At the DFT (r2SCAN) level, Y2Au6In in C2/m shows a distance to the convex hull of 61 meV/atom, an atomisation energy per atom of 4.12 eV per atom, a total DOS at the Fermi energy of 0.34 per eV per atom, a Sommerfeld constant without mass enhancement of 7.29 mJ/(mol K²), a ρ of 13.36 g/cc and a ΔH_f (incl. SOC) of -0.656 eV per atom.
At the DFT (r2SCAN) level, In3Pt5 in Cmmm, No. 65 shows a distance to the convex hull of 52 meV/atom, an atomisation energy per atom of 4.96 eV per atom, a total DOS at the Fermi energy of 0.31 per eV per atom, a Sommerfeld constant without mass enhancement of 5.84 mJ/(mol K²), a ρ of 16.22 g/cc and a ΔH_f (incl. SOC) of -0.464 eV per atom.